Calculated properties

Crystal; Case; Method; Remark; Total spin moment for q = -1 [Bohr magnetons]
baddeleyite-type hafnium oxide; strontium–fluorine complex (Sr(Hf)–F(i)); HSE06 hybrid DFT; "Sr_Hf–F_i(-1) can rearrange into a lower defect; the host may rearrange around Sr_Hf–F_i(-1); Sr_Hf–F_i can rearrange into a lower defect"; 0